| Crystal | Symmetry | Case | Functional | Result |
|---|---|---|---|---|
| Co2IrSb6 | P-31m, no. 162 | 193Ir Mössbauer spectrum | r2SCAN | Ir isomer shift δ (vs. Ir metal) -0.41 mm/s |
| La6IrCl11 | C2/m | 193Ir Mössbauer spectrum | r²SCAN+rVV10 | Ir isomer shift δ (vs. Ir metal) 3.32 mm/s |
| Y3IrGa3Sn2 | P-62m, no. 189 | 193Ir Mössbauer spectrum | r2SCAN | Ir isomer shift δ (vs. Ir metal) 0.46 mm/s |
| Ni5IrZn4 | P4/mmm, no. 123 | 193Ir Mössbauer spectrum | r2SCAN | Ir isomer shift δ (vs. Ir metal) 0.49 mm/s |
| Sc2Ir3Ge | R-3m | 193Ir Mössbauer spectrum | r2SCAN | Ir isomer shift δ (vs. Ir metal) 0.44 mm/s |
| Ni5IrSe12 | C2/m, no. 12 | 193Ir Mössbauer spectrum | r²SCAN+rVV10 | Ir isomer shift δ (vs. Ir metal) -0.53 mm/s |
| MnIrZnGa | F-43m, no. 216 | 193Ir Mössbauer spectrum | r2SCAN | Ir isomer shift δ (vs. Ir metal) -0.23 mm/s; nuclear quadrupole splitting of Ir 0.00 mm/s |
| YCrIrO6 | P-31c, no. 163 | 193Ir Mössbauer spectrum | r2SCAN | Ir isomer shift δ (vs. Ir metal) 0.48 mm/s |
| CaIrAs | P213, no. 198 | 193Ir Mössbauer spectrum | r2SCAN | Ir isomer shift δ (vs. Ir metal) 0.64 mm/s |
| IrSbAs | P21/c | 193Ir Mössbauer spectrum | r2SCAN | Ir isomer shift δ (vs. Ir metal) -0.38 mm/s |
| LaIr2Si2N | I4/mmm | 193Ir Mössbauer spectrum | r2SCAN | Ir isomer shift δ (vs. Ir metal) 0.02 mm/s |
| MgHfIr2 | Fm-3m, no. 225 | 193Ir Mössbauer spectrum | r2SCAN | Ir isomer shift δ (vs. Ir metal) 0.45 mm/s; nuclear quadrupole splitting of Ir 0.00 mm/s |